Calculated properties

| compound | space group | theory | remark | result | measured |
|---|---|---|---|---|---|
| Au1 Br1 I3 K5 | Cm | r2SCAN | - | density 3.422 g/cm³; mean distance to the nearest neighbour 3.403 Å; lattice constant a 16.24 Å; lattice constant b 4.893 Å; lattice constant c 11.97 Å; β of the conventional cell 119.5 ° | - |
| Bi1 Mo1 O4 | C2/c | r2SCAN+rVV10 | - | density 7.71 g/cm³; energy above competing phases 57 meV/atom; cohesive energy 5.16 eV/atom; states at Fermi level 0.24 per eV per atom | - |
| F4 Rb1 Sc1 | Pmmn | r2SCAN+rVV10 | - | density 3.54 g/cm³; energy above competing phases 28 meV/atom; cohesive energy 5.33 eV/atom | - |
| Ge1 Hf1 In2 Te6 | P-3 | r2SCAN+rVV10 | - | density 6.41 g/cm³; energy above competing phases 23 meV/atom; cohesive energy 3.61 eV/atom | - |
| amorphous ZnO-SnO2-In2O3 (molar ratio 66.7:27.5:5.8) | - | r2SCAN+rVV10 | a learned potential made the glass | density 6.10 g/cm³ | - |
| Ge3 O24 P6 Sn1 Sr2 | Cm | PBEsol | - | density 4.07 g/cm³; energy above competing phases 6 meV/atom | - |
| O4 Tc1 Ti1 | I41md | r2SCAN+U | - | density 5.38 g/cm³ | - |
| Ag2 Br8 Pb3 | C2/m | r2SCAN+rVV10 | - | density 5.75 g/cm³ | - |
| amorphous Al20Ca80 | - | r2SCAN | a learned potential made the glass | density 1.67 g/cm³ | - |
| In1 Na1 Sb1 | P-3m1 | r2SCAN+rVV10 | - | density 4.64 g/cm³; energy above competing phases 42 meV/atom; cohesive energy 2.53 eV/atom; states at Fermi level 0.01 per eV per atom | - |
| amorphous Al2O3–Y2O3–SrO (54.9 mol% Al2O3, 22.1 mol% Y2O3, 23 mol% SrO) | - | r2SCAN+rVV10 | a learned potential made the glass | density 3.85 g/cm³ | - |
| Cr1 O4 Pd1 | I41md | r2SCAN | elastically unstable | density 6.16 g/cm³ | - |
| Pt1 S1 Sn1 | R3 | r2SCAN | - | density 9.78 g/cm³; cohesive energy 4.59 eV/atom | Pt1 S1 Sn1 (orthorhombic): density = 10.06 g/cm³ (X-ray density) |
| amorphous Co49Ni27Hf16Ta8 | - | r2SCAN | a learned potential made the glass | density 11.3 g/cm³ | - |
| CoWO3(BO3) | P1 | r2SCAN+U | - | density 6.42 g/cm³ | - |
| F7 Pd1 Sc1 Zn1 | C2221 | r2SCAN | - | density 4.45 g/cm³; energy above competing phases 33 meV/atom; cohesive energy 4.45 eV/atom | - |
| B2 O6 Sn1 Zr1 | R-3 | rev-vdW-DF2 | - | density 4.45 g/cm³; energy above competing phases 54 meV/atom | - |
| monoclinic NiP2 | C2/c | r2SCAN+rVV10 | - | density 4.60 g/cm³; energy above competing phases 32 meV/atom; cohesive energy 4.42 eV/atom | density = 4.576 g/cm³ (x-ray) |
| Fe1 Pt2 W1 | Pmmn | r2SCAN | - | density 18.17 g/cm³; energy above competing phases 37 meV/atom; cohesive energy 6.26 eV/atom; states at Fermi level 0.44 per eV per atom | - |
| orthorhombic perovskite CdHfO3 | - | r2SCAN | - | density 9.05 g/cm³; energy above competing phases 18 meV/atom; cohesive energy 5.96 eV/atom | - |
| Ba1 O5 Te1 Zn1 | C2/c | r2SCAN | - | density 5.91 g/cm³ | - |
| Fe1 V2 W1 | P4/mmm | r2SCAN | - | density 10.4 g/cm³ | - |
| Co1 I5 K3 | Pnma | r2SCAN+U+rVV10 | - | density 3.78 g/cm³; energy above competing phases 13 meV/atom | - |
| amorphous Ta2O5-ZnO-Al2O3 (molar ratio 69.6:21.4:8.9) | - | r2SCAN+rVV10 | a learned potential made the glass | density 7.127 g/cm³; Young's modulus 96.921 GPa; mean coordination of the cations 5.366; mean bond length 1.945 Å; formation energy -2.929 eV/atom | - |